{"compound": "La2Sb", "space_group": "P4/nmm", "method": "r2SCAN+rVV10", "DOS at E_F with SOC [per eV per atom]": 0.61}
{"compound": "Zr4Cu3As8", "space_group": "P-4m2, no. 115", "method": "r2SCAN", "ratio of absorption cross-section to particle volume for a small sphere suspended in water at wavelengths of 400 to 700 nm [μm²/μm³]": 13, "ratio of absorption cross-section to particle volume for a small sphere suspended in water at wavelengths of 700 to 1350 nm [μm²/μm³]": 4.0}
{"compound": "TiIr6Ga5", "space_group": "Immm", "method": "r2SCAN", "volume per atom [Å³/atom]": 14.0}
{"compound": "PtRhO2", "space_group": "R-3m", "method": "r2SCAN", "Pt 5d PDOS at E_F (states/eV/Pt atom)": 0.26, "Rh 4d PDOS at E_F (states/eV/Rh atom)": 0.012, "O 2p PDOS at E_F (states/eV/O atom)": 0.009}
{"compound": "TiRuTe", "space_group": "F-43m", "method": "r2SCAN", "n(Ti 3d) per atom summed over filled states": 2.9, "VBM-referenced center of mass of the occupied Ti 3d partial DOS [eV]": -1.53, "n(Ru 4d) per atom summed over filled states": 7.6, "VBM-referenced center of mass of the occupied Ru 4d partial DOS [eV]": -2.16, "n(Te 5s) per atom summed over filled states": 1.6, "VBM-referenced center of mass of the occupied Te 5s partial DOS [eV]": -12.57}
{"compound": "Zr2TaRu6Al3", "space_group": "Cmmm, no. 65", "method": "PET-OMAD-S (machine-learned potential)", "remark": "without LO-TO splitting", "top zone-centre optical mode [1/cm]": 365}
{"compound": "HgZnSe2(100)", "space_group": "Pna2_1, no. 33", "system": "HgZnSe2-terminated, with HgZnSe2 beneath", "method": "r2SCAN+rVV10", "mean tensile surface stress (τ_11 + τ_22)/2 [N/m]": 0.3}
{"compound": "Y3CuO6", "space_group": "P-1, no. 2", "system": "Zr incorporated on the Y sublattice, 1a site at (0, 0, 0)", "method": "r2SCAN with HSE06 band edges", "remark": "further charges may be stable", "no. of unpaired electrons for defect charge +1": 0.00, "no. of unpaired electrons for defect charge 0": 1}
{"compound": "LiNb7O12", "space_group": "P21/c", "system": "(010) surface", "method": "RPBE", "adsorption energy of intact N2 (RPBE) [eV]": -0.11}
{"compound": "MgCd3Te4", "space_group": "Amm2, no. 38", "system": "conduction electrons", "method": "HSE06+SOC", "thermopower at 300 K for a doping level of 1e+18 cm⁻³ [μV/K]": -228, "thermopower at 300 K for a doping level of 1e+19 cm⁻³ [μV/K]": -79, "thermopower at 300 K for a doping level of 1e+20 cm⁻³ [μV/K]": -22}
{"compound": "Ti3VAl2N2", "space_group": "P3m1, no. 156", "method": "PET-MAD-S 1.6 (machine-learned potential)", "bulk elastic modulus [GPa]": 140}
{"compound": "BaYFeO4", "space_group": "Pnma, no. 62", "method": "r2SCAN+U", "band gap pressure coefficient [meV/GPa]": -1.8, "calculated band-gap deformation potential dE_g/d ln V [eV]": 0.25, "calculated V(∂E_g^dir/∂V) [eV]": -0.76, "logarithmic volume derivative of the magnetic moment": 0.14, "incompressibility K [GPa]": 140}
{"compound": "vertical TiNBr/HfSe3 heterostructure of monolayers", "method": "HSE06 with r2SCAN's spin-orbit shift", "remark": "unreliable, as it has next to no gap", "calculated band gap of the bottom layer [eV]": 1.05, "calculated band gap of the top layer [eV]": 1.60}
{"compound": "Cs3YSb2", "space_group": "Ibam, no. 72", "method": "r2SCAN+rVV10 shifted to the HSE06 gap", "long-wavelength refractive index": 2.44, "high-frequency dielectric constant": 5.96, "n(589 nm)": 3.13, "Δn (long-wavelength limit)": 0.091, "Δn at 589 nm": 0.143, "photon energy at which the direct absorption coefficient reaches 1 μm⁻¹ [eV]": 1.78}
{"compound": "Hf2ZrCo2Si3", "space_group": "Cmcm, no. 63", "method": "r2SCAN+SOC", "m_L(Co) with spins along the a direction [Bohr magnetons]": 0.050, "orbital moment per Zr atom (M ∥ c) [Bohr magnetons]": -0.002, "orbital moment per Co atom (M ∥ c) [Bohr magnetons]": 0.045}
{"compound": "AgZnInF6", "space_group": "P-31c, no. 163", "method": "r2SCAN", "m_e* in the ab plane [m₀]": 0.48, "effective electron mass in the c direction [m₀]": 0.54}